First-principles data

* Sr<sub>4</sub>La (R-3m, no. 166): PET-OMAD-S (machine-learned potential) volume of the unit cell (hexagonal axes) 708.4 Å³, number of formula units Z 3
* rock-salt AgF: HSE06 volume of the unit cell (Z = 4) 125.0 Å³
* Ag<sub>2</sub>CuSn<sub>3</sub> (R-3c, no. 167): PBEsol volume of the unit cell (hexagonal axes, 36 atoms) 760.7 Å³
* Al<sub>2</sub>Ga<sub>2</sub>SbAs<sub>3</sub> (R3m, no. 160): PBEsol volume of the unit cell (hexagonal axes, 48 atoms) 1166 Å³, volume per atom 24.29 Å³
* Al<sub>4</sub>Br<sub>7</sub> (R-3m, no. 166): PBEsol volume of the unit cell (hexagonal axes, Z = 6) 1985 Å³
* SbRh<sub>3</sub> (Pm-3m, no. 221): PBEsol+SOC volume of the unit cell (4 atoms) 59.59 Å³
* ScSBr (Pmmn): PBE volume of the unit cell 179.1 Å³, number of formula units Z 2, volume per atom 29.85 Å³
* Pb<sub>3</sub>P<sub>2</sub>O<sub>8</sub> (C2/m, no. 12): PBE volume of the unit cell 398.6 Å³, number of atoms in the cell 26
* tetragonal ZrO<sub>2</sub>: SevenNet-0 (machine-learned potential) volume of the unit cell 70.51 Å³, number of formula units Z 2
* PtCo7Ge7Si (Cm): PBEsol volume of the unit cell 414.9 Å³, number of formula units Z 2
* Cu<sub>2</sub>NiRh (I-4m2, no. 119): PET-OMat-S (machine-learned potential) volume of the unit cell 97.77 Å³, number of formula units Z 2
* CdGa35N36 (P3m1): r²SCAN volume of the unit cell 827.3 Å³, number of formula units Z 1